First-principles data

Compound  Space group  Functional  Bulk elastic modulus [GPa]  observed
C$_{9}$H$_{21}$ClF$_{3}$N$_{3}$Si  R3c  r²SCAN+rVV10  14  -
Ca3 Pd1 Sn3  C2/m  r2SCAN  52  -
Cu2 Mg1  Fd$\bar{3}$m  PET-MAD, Reuss's bound at 300 K, on a structure that the potential relaxed and DFT didn't  85  bulk modulus 88 GPa (single crystal, 300 K, adiabatic, from single-crystal elastic constants)
Cs3 O3 Sb1  P2$_{1}$3  r²SCAN+rVV10  23  -
Au4 Ge1 P10  R3m  r2SCAN  92  -
Ga4 La2 Pd3 Sc1  P$\bar{4}$m2  r2SCAN  94  -
Au2 Ga2 Sc1 Sr1  P$\bar{3}$m1  r2SCAN  75  -
Ge1 Ru6 Si1 Zn4  C2/m  SevenNet-l3i5 (machine-learned potential)  193  -